{"compound": "TiTaFe2Ir2Al2", "space_group": "P-4m2", "method": "r2SCAN", "principal component of the electric field gradient at the titanium site [×10²¹ V/m²]": 0.11, "η_Q(Ti)": 0.63, "size of the Ti NMR quadrupolar coupling C_Q [MHz]": 0.663, "highest nuclear quadrupole resonance frequency of titanium [MHz]": 0.136, "principal component of the electric field gradient at the tantalum site [×10²¹ V/m²]": 0.75}
{"compound": "La2SnSi2", "space_group": "Cmmm, No. 65", "method": "r2SCAN", "principal component of the electric field gradient at the silicon site [×10²¹ V/m²]": -3.00, "η_Q(Si)": 0.48}